Calculated properties

Formula & Symmetry & Case & Theory & Remark & Result \\
\hline
KSb & P2₁/c & missing antimony atom (V_Sb), Wyckoff site 4e at 0.32, 0.6, 0.29, growth conditions giving the lowest defect formation energy & r²SCAN+rVV10 with HSE06 band edges & further charges may be stable & formation energy with Fermi level in mid gap 0.69 eV \\
CsScTe₂ & P6₃/mmc & - & r2SCAN & - & formation energy -1.48 eV/atom \\
TiPt8 & I4/mmm & - & r2SCAN & - & mean phonon frequency (Ti) 207 cm-1; mean phonon frequency (Pt) 124 cm-1 \\
PdSnS3 & C2/m & - & rVV10 & - & formation energy -0.43 eV/atom \\